* gallium arsenide channel with an a-Ti0.7Nb0.3O2.15 dielectric: r²SCAN (remark: a learned potential made the glass; this method failed its lab check) density of the dielectric 3.270 g cm⁻³, ion-clamped dielectric constant of the insulator 4.097
* amorphous Zr0.8Si0.2O2 on monolayer WS2: r²SCAN (remark: a learned potential made the glass; this method failed its lab check) density of the dielectric 4.483 g cm⁻³, ion-clamped dielectric constant of the insulator 3.846
* gallium nitride channel with an a-Ga0.6In0.4O1.5 dielectric: r²SCAN (remark: a learned potential made the glass) density of the dielectric 5.749 g cm⁻³, ion-clamped dielectric constant of the insulator 3.859
* amorphous Sc0.6Zr0.4O1.7 on 4H-SiC: r²SCAN (remark: a learned potential made the glass) density of the dielectric 4.376 g cm⁻³, ion-clamped dielectric constant of the insulator 4.329
* amorphous LuScO3 on GaN: r²SCAN (remark: a learned potential made the glass) density of the dielectric 6.687 g cm⁻³, ion-clamped dielectric constant of the insulator 3.923
* InGaP2 channel with an a-Si0.9Zn0.1O1.9 dielectric: r²SCAN (remark: a learned potential made the glass; this method failed its lab check) density of the dielectric 2.321 g cm⁻³, ion-clamped dielectric constant of the insulator 2.149
* gallium nitride channel with an a-Si0.9Sn0.1O2 dielectric: r²SCAN (remark: a learned potential made the glass) density of the dielectric 2.541 g cm⁻³, ion-clamped dielectric constant of the insulator 2.222
* 4H-SiC channel with an a-Ba0.6Ti0.4O1.4 dielectric: r²SCAN (remark: a learned potential made the glass) density of the dielectric 4.466 g cm⁻³, ion-clamped dielectric constant of the insulator 3.382
* 4H-SiC channel with an a-Dy0.9Si0.1O1.55 dielectric: r²SCAN (remark: a learned potential made the glass) density of the dielectric 7.608 g cm⁻³, ion-clamped dielectric constant of the insulator 3.649
* 4H-SiC channel with an a-Al0.7Ti0.3O1.41N0.16 dielectric: r²SCAN (remark: a learned potential made the glass) density of the dielectric 3.079 g cm⁻³, ion-clamped dielectric constant of the insulator 3.427
* 1L molybdenum disulfide channel with an a-Hf0.8P0.2O1.8N0.2 dielectric: r²SCAN (remark: a learned potential made the glass; this method failed its lab check) density of the dielectric 7.039 g cm⁻³, ion-clamped dielectric constant of the insulator 3.594
* 4H-SiC channel with an a-Hf0.9Si0.1O1.45N0.36 dielectric: r²SCAN (remark: a learned potential made the glass) density of the dielectric 8.621 g cm⁻³, ion-clamped dielectric constant of the insulator 4.450